DFT results

compound	space group	case	method	remark	calculated energy gap [eV]
ScPSe	Pnma, No. 62	-	HSE06 hybrid DFT	-	0.2
Li2UO4	Cmmm	-	revPBE0	doubtful: it relaxed to a cell whose proportions differ from the given one's by over 8%	4.8
InGa6As5Sb2	Imm2, No. 44	at 4.5 gigapascals	HSEsol	-	0.8
TaS2	Pa-3, No. 205	-	HISS+SOC	-	0.0